Computed values

β-MgCl2 in P-3m1; r2SCAN and r2SCAN+rVV10; static dielectric constant ε$_0$: 5.2
OSeSrZn in Cmc2$_1$, orthorhombic; DFT-r2SCAN; static dielectric constant ε$_0$: 10.4
AlB$_2$BiO$_6$ in C2, monoclinic; PBE0; static dielectric constant ε$_0$: 6.3
perovskite potassium zinc fluoride; DFT-r2SCAN; static dielectric constant ε$_0$: 8.2; vs expt.: static permittivity 8.85
ferrous pyrophosphate in P$\bar{1}$, triclinic; r2SCAN+U, with HSE06's ε∞; static dielectric constant ε$_0$: 9.7
CdCsLiO$_2$ in P3m1, trigonal; DFT-PBEsol; static dielectric constant ε$_0$: 15.2
Al4GaN5 in Immm, -3.6% biaxial strain in the (001) plane, other dimensions held; DFT-PBEsol; static dielectric constant ε$_0$: 17.5
bismuth oxysulfide in Pnnm, orthorhombic, at 8 GPa; DFT-r2SCAN; static dielectric constant ε$_0$: 96.5
B$_4$LaW in Pbam, orthorhombic; DFT-r2SCAN; static dielectric constant ε$_0$: 33.6
CdO$_3$V in P$\bar{1}$, triclinic; r2SCAN+U, with HSE06's ε∞; static dielectric constant ε$_0$: 18.7
GdO$_6$SbSr$_2$ in P2$_1$/c, monoclinic; r2SCAN and HSE06; static dielectric constant ε$_0$: 17.0; vs expt.: GdO6SbSr2 (tetragonal): static permittivity 10.9 (at 1 MHz)
Ca$_2$Sb$_2$Zn in Cmc2$_1$, orthorhombic; r2SCAN and r2SCAN+rVV10; static dielectric constant ε$_0$: 18.5
Cl$_2$CuK in I$\bar{4}$2d, tetragonal, -0.75% biaxial strain parallel to (001); DFT-r2SCAN; static dielectric constant ε$_0$: 8.6
holmium hydride oxide in F$\bar{4}$3m, cubic; DFT-r2SCAN; static dielectric constant ε$_0$: 14.7
Cd$_2$KLi$_2$O$_4$Rb in Cm, monoclinic; DFT-PBEsol (remark: doubtful); static dielectric constant ε$_0$: 11.1
B$_2$CaO$_6$Zn$_2$ in P$\bar{3}$, trigonal; r2SCAN and r2SCAN+rVV10; static dielectric constant ε$_0$: 8.9
KBiO2 in C2/c, +2% biaxial strain in the (010) plane; DFT-r2SCAN; static dielectric constant ε$_0$: 14.7
CrO$_8$V$_3$Zn$_2$ in R$\bar{3}$, rhombohedral; r2SCAN+U and HSE06; static dielectric constant ε$_0$: 11.2
HgMgSSe in R3m, rhombohedral; r2SCAN and r2SCAN+rVV10; static dielectric constant ε$_0$: 12.4
BiFO$_2$Pb in P2$_1$/m, monoclinic, -0.75% uniaxial strain parallel to [001]; DFT-PBEsol; static dielectric constant ε$_0$: 24.5
Rh2O3(II)-type indium(III) oxide, +1.5% biaxial strain parallel to (001); DFT-PBEsol (remark: doubtful); static dielectric constant ε$_0$: 15.6
Li$_4$NbO$_{12}$Ta$_3$ in R3, rhombohedral; DFT-r2SCAN; static dielectric constant ε$_0$: 37.9
cubic Li3Bi in Fm-3m; DFT-r2SCAN; static dielectric constant ε$_0$: 25.0
Sc2InAlN4 in P2/m; DFT-PBEsol; static dielectric constant ε$_0$: 48.7
TlRb2KCl6 in R-3, rhombohedral; DFT-PBEsol; static dielectric constant ε$_0$: 7.1
CdSe$_3$TeZn$_3$ in Pm, monoclinic; DFT-PBEsol (remark: doubtful); static dielectric constant ε$_0$: 11.2
popovite (As$_2$Cu$_5$O$_{10}$); r2SCAN+U, with HSE06's ε∞; static dielectric constant ε$_0$: 9.3
I$_6$Rb$_3$Y in R$\bar{3}$, rhombohedral; DFT-PBEsol; static dielectric constant ε$_0$: 6.2
Li2CaHfF8 in I-4; DFT-r2SCAN; static dielectric constant ε$_0$: 7.5
CuMgAuO4 in Imma; DFT-r2SCAN; static dielectric constant ε$_0$: 8.2
BaAlSiH in P3m1; DFT-r2SCAN; static dielectric constant ε$_0$: 17.6
CuZrF6·4H2O in P21/c; r2SCAN+rVV10 and HSE06; static dielectric constant ε$_0$: 6.4